Computed values

[HSE] cubic Cd₃HgTe₄ (P-43m): unit cell volume = 282.9 Å³, number of formula units Z = 1